Computed values

Within DFT-r2SCAN, Mg3Co2Si in Fd-3m is found to have an E_above_hull of 11 meV per atom, a cohesive energy of the solid of 3.38 eV atom⁻¹, an electronic density of states at the Fermi level N(EF) of 0.47 per eV per atom, a γ_band of 6.66 mJ/(mol K²) and a calculated density of 4.08 g/cm^3.
Within DFT-r2SCAN, PrAuGe in P63mc (remark: 4f levels left out) is found to have an E_above_hull of 0.0 meV per atom, an electronic density of states at the Fermi level N(EF) of 0.28 per eV per atom, a γ_band of 1.95 mJ/(mol K²), a calculated density of 9.79 g/cm^3 and a formation energy with SOC of -0.926 eV atom⁻¹.
Ag4AuSb in Pm was studied in DFT-r2SCAN, where its E_above_hull equals 89 meV per atom, its cohesive energy of the solid equals 2.86 eV atom⁻¹, its electronic density of states at the Fermi level N(EF) equals 0.26 per eV per atom, its γ_band equals 3.72 mJ/(mol K²), its calculated density equals 10.94 g/cm^3 and its formation energy with SOC equals 0.052 eV atom⁻¹.
Within r2SCAN+rVV10, Cs₃Pu₂ZrS₆ in C2/m is found to have an E_above_hull of 30 meV per atom, a cohesive energy of the solid of 4.73 eV atom⁻¹, an electronic density of states at the Fermi level N(EF) of 0.44 per eV per atom, a γ_band of 12.4 mJ/(mol K²), a calculated density of 5.69 g/cm^3 and a formation energy with SOC of -1.864 eV atom⁻¹.
Within DFT-r2SCAN, PuAuAs₂ in P4/nmm is found to have an E_above_hull of 0.0 meV per atom, a cohesive energy of the solid of 3.84 eV atom⁻¹, an electronic density of states at the Fermi level N(EF) of 0.30 per eV per atom, a γ_band of 2.88 mJ/(mol K²), a calculated density of 11.93 g/cm^3 and a formation energy with SOC of -0.736 eV atom⁻¹.
Within r2SCAN+rVV10, Ag6RuCl12 in R-3 is found to have an E_above_hull of 8 meV per atom, a cohesive energy of the solid of 2.87 eV atom⁻¹, an electronic density of states at the Fermi level N(EF) of 0.33 per eV per atom, a γ_band of 14.8 mJ/(mol K²) and a calculated density of 4.55 g/cm^3.
Within DFT-r2SCAN, Pt6SnBi in P4/mmm is found to have an E_above_hull of 99 meV per atom, a cohesive energy of the solid of 5.12 eV atom⁻¹, an electronic density of states at the Fermi level N(EF) of 0.43 per eV per atom, a γ_band of 8.08 mJ/(mol K²), a calculated density of 18.28 g/cm^3 and a formation energy with SOC of -0.091 eV atom⁻¹.
Cu3Pt4O12 in Im-3 was studied in DFT-r2SCAN, where its E_above_hull equals 66 meV per atom, its cohesive energy of the solid equals 4.18 eV atom⁻¹, its electronic density of states at the Fermi level N(EF) equals 0.31 per eV per atom, its γ_band equals 14.1 mJ/(mol K²), its calculated density equals 9.47 g/cm^3 and its formation energy with SOC equals -0.598 eV atom⁻¹.
Within DFT-r2SCAN, NaSrCdF6 in P312 is found to have an E_above_hull of 99 meV per atom, a cohesive energy of the solid of 3.83 eV atom⁻¹, an electronic density of states at the Fermi level N(EF) of 0.91 per eV per atom, a γ_band of 19.35 mJ/(mol K²) and a calculated density of 3.86 g/cm^3.
Within DFT-r2SCAN, Cu₄ZnGe in Cmcm is found to have an E_above_hull of 102 meV per atom, a cohesive energy of the solid of 3.44 eV atom⁻¹, an electronic density of states at the Fermi level N(EF) of 0.35 per eV per atom, a γ_band of 4.98 mJ/(mol K²) and a calculated density of 8.20 g/cm^3.
Within DFT-r2SCAN, Sc₂MgCSb in P4/mmm is found to have an E_above_hull of 0.0 meV per atom, a cohesive energy of the solid of 4.71 eV atom⁻¹, an electronic density of states at the Fermi level N(EF) of 0.37 per eV per atom, a γ_band of 4.35 mJ/(mol K²), a calculated density of 4.57 g/cm^3 and a formation energy with SOC of -0.725 eV atom⁻¹.
Within DFT-r2SCAN, WCr₃B₄ in Imm2 is found to have an E_above_hull of 7 meV per atom, a cohesive energy of the solid of 5.81 eV atom⁻¹, an electronic density of states at the Fermi level N(EF) of 0.33 per eV per atom, a γ_band of 6.32 mJ/(mol K²), a calculated density of 8.92 g/cm^3 and a formation energy with SOC of -0.401 eV atom⁻¹.
Within DFT-r2SCAN, Ta₂Ni₂₁B₆ in Fm3̄m is found to have an E_above_hull of 0.0 meV per atom, a cohesive energy of the solid of 5.52 eV atom⁻¹, an electronic density of states at the Fermi level N(EF) of 0.64 per eV per atom, a γ_band of 43.5 mJ/(mol K²), a calculated density of 9.73 g/cm^3 and a formation energy with SOC of -0.325 eV atom⁻¹.
Within DFT-r2SCAN, Ni6SnAs in P4/mmm is found to have an E_above_hull of 44 meV per atom, a cohesive energy of the solid of 4.38 eV atom⁻¹, an electronic density of states at the Fermi level N(EF) of 0.50 per eV per atom, a γ_band of 9.52 mJ/(mol K²), a calculated density of 9.56 g/cm^3 and a formation energy with SOC of -0.125 eV atom⁻¹.
Within DFT-r2SCAN, Ba₅CaAu₃ in P2/m is found to have an E_above_hull of 14 meV per atom, a cohesive energy of the solid of 3.07 eV atom⁻¹, an electronic density of states at the Fermi level N(EF) of 0.75 per eV per atom, a γ_band of 15.93 mJ/(mol K²), a calculated density of 5.22 g/cm^3 and a formation energy with SOC of -0.563 eV atom⁻¹.
Within DFT-r2SCAN, K2Mn2US6 in C2/m is found to have an E_above_hull of 3 meV per atom, a cohesive energy of the solid of 4.23 eV atom⁻¹, an electronic density of states at the Fermi level N(EF) of 0.15 per eV per atom, a γ_band of 4.0 mJ/(mol K²), a calculated density of 3.76 g/cm^3 and a formation energy with SOC of -1.390 eV atom⁻¹.
Within DFT-r2SCAN, Zr₆In₂H in Fm3̄m is found to have an E_above_hull of 0.0 meV per atom, a cohesive energy of the solid of 4.96 eV atom⁻¹, an electronic density of states at the Fermi level N(EF) of 0.43 per eV per atom, a γ_band of 9.09 mJ/(mol K²) and a calculated density of 7.19 g/cm^3.
Within DFT-r2SCAN, ScPdSi₂ in Cmcm is found to have an E_above_hull of 69 meV per atom, a cohesive energy of the solid of 5.09 eV atom⁻¹, an electronic density of states at the Fermi level N(EF) of 0.31 per eV per atom, a γ_band of 2.96 mJ/(mol K²) and a calculated density of 5.25 g/cm^3.
Within DFT-r2SCAN, Ca2RuRhSi2 in P-4m2 is found to have an E_above_hull of 0.0 meV per atom, a cohesive energy of the solid of 5.03 eV atom⁻¹, an electronic density of states at the Fermi level N(EF) of 0.47 per eV per atom, a γ_band of 6.60 mJ/(mol K²) and a calculated density of 4.77 g/cm^3.
Within r2SCAN+rVV10, CuSn₃As₄ in Pmn2₁ is found to have an E_above_hull of 68 meV per atom, a cohesive energy of the solid of 3.37 eV atom⁻¹, an electronic density of states at the Fermi level N(EF) of 0.28 per eV per atom, a γ_band of 5.36 mJ/(mol K²), a calculated density of 5.69 g/cm^3 and a formation energy with SOC of -0.023 eV atom⁻¹.
Within DFT-r2SCAN, ScCuAl in Imma is found to have an E_above_hull of 35 meV per atom, a cohesive energy of the solid of 4.30 eV atom⁻¹, an electronic density of states at the Fermi level N(EF) of 0.77 per eV per atom, a γ_band of 5.46 mJ/(mol K²) and a calculated density of 4.64 g/cm^3.
Within DFT-r2SCAN, ScZr₂NiAu₂Al₃ in Amm2 is found to have an E_above_hull of 5 meV per atom, a cohesive energy of the solid of 4.93 eV atom⁻¹, an electronic density of states at the Fermi level N(EF) of 0.53 per eV per atom, a γ_band of 11.34 mJ/(mol K²), a calculated density of 7.97 g/cm^3 and a formation energy with SOC of -0.774 eV atom⁻¹.
Within DFT-r2SCAN, NbRuAs in P-62m is found to have an E_above_hull of 115 meV per atom, a cohesive energy of the solid of 5.69 eV atom⁻¹, an electronic density of states at the Fermi level N(EF) of 0.75 per eV per atom, a γ_band of 5.28 mJ/(mol K²) and a calculated density of 9.68 g/cm^3.
Rh₂IrCu in P4/mmm was studied in DFT-r2SCAN, where its E_above_hull equals 24 meV per atom, its cohesive energy of the solid equals 5.47 eV atom⁻¹, its electronic density of states at the Fermi level N(EF) equals 0.77 per eV per atom, its γ_band equals 7.20 mJ/(mol K²), its calculated density equals 14.35 g/cm^3 and its formation energy with SOC equals -0.001 eV atom⁻¹.
Ag₅AuZn₂ in Pbam was studied in DFT-r2SCAN, where its E_above_hull equals 24 meV per atom, its cohesive energy of the solid equals 2.64 eV atom⁻¹, its electronic density of states at the Fermi level N(EF) equals 0.24 per eV per atom, its γ_band equals 4.56 mJ/(mol K²), its calculated density equals 10.91 g/cm^3 and its formation energy with SOC equals -0.057 eV atom⁻¹.
Ca₃Pd₄Al₂ in C2/m was studied in DFT-r2SCAN, where its E_above_hull equals 36 meV per atom, its cohesive energy of the solid equals 4.10 eV atom⁻¹, its electronic density of states at the Fermi level N(EF) equals 0.45 per eV per atom, its γ_band equals 9.54 mJ/(mol K²) and its calculated density equals 5.21 g/cm^3.
Within DFT-r2SCAN, La₂NiPd₃Ga₄ in P4̄m2 is found to have an E_above_hull of 16 meV per atom, a cohesive energy of the solid of 4.40 eV atom⁻¹, an electronic density of states at the Fermi level N(EF) of 0.63 per eV per atom, a γ_band of 15.0 mJ/(mol K²) and a calculated density of 8.11 g/cm^3.
Within DFT-r2SCAN, Cr₂PdC in R3m is found to have an E_above_hull of 86 meV per atom, a cohesive energy of the solid of 4.66 eV atom⁻¹, an electronic density of states at the Fermi level N(EF) of 0.57 per eV per atom, a γ_band of 5.36 mJ/(mol K²) and a calculated density of 7.70 g/cm^3.
ZrNb2Ru3 in P4/mmm was studied in DFT-r2SCAN, where its E_above_hull equals 72 meV per atom, its cohesive energy of the solid equals 6.61 eV atom⁻¹, its electronic density of states at the Fermi level N(EF) equals 0.91 per eV per atom, its γ_band equals 12.84 mJ/(mol K²) and its calculated density equals 9.84 g/cm^3.
ω-columbium (Nb) in P6/mmm was studied in DFT-r2SCAN, where its E_above_hull equals 189 meV per atom, its cohesive energy of the solid equals 6.24 eV atom⁻¹, its electronic density of states at the Fermi level N(EF) equals 0.90 per eV per atom, its γ_band equals 2.13 mJ/(mol K²) and its calculated density equals 8.40 g/cm^3. Measurements on Nb (Im-3m) find a cohesive energy of 7.71 eV per atom (heat of sublimation) and a density of 8.57 g/cm³ (at STP). Measurements on Nb (bcc, Im-3m) find a Sommerfeld coefficient of 7.8 mJ/(mol K²).
V₄WIr₅ in P4/mmm was studied in DFT-r2SCAN, where its E_above_hull equals 44 meV per atom, its cohesive energy of the solid equals 6.73 eV atom⁻¹, its electronic density of states at the Fermi level N(EF) equals 0.83 per eV per atom, its γ_band equals 19.6 mJ/(mol K²), its calculated density equals 16.06 g/cm^3 and its formation energy with SOC equals -0.499 eV atom⁻¹.
Within DFT-r2SCAN, Ca4Pd2Al3 in C2/m is found to have an E_above_hull of 59 meV per atom, a cohesive energy of the solid of 3.56 eV atom⁻¹, an electronic density of states at the Fermi level N(EF) of 0.53 per eV per atom, a γ_band of 11.25 mJ/(mol K²) and a calculated density of 3.42 g/cm^3.